Simulation summary

Sn5SSe3Te (R3m), +0.75% uniaxial strain along [0001] | DFT (r2SCAN) | lowest optical phonon at the zone centre (negative if imaginary): 30.60 cm⁻¹